formula & symmetry & system & theory & result \\
\hline
ordered Ga$_{0.5}$Al$_{0.5}$As & Pmm2 & in the GaAlP$_{2}$ lattice & LDA & theoretical minimum direct energy gap 1.058 eV \\
V$_{4}$Nb$_{4}$Sr$_{5}$K$_{3}$O$_{24}$ & C2 & - & r²SCAN & average volume per atom 12.3 Å³ per atom \\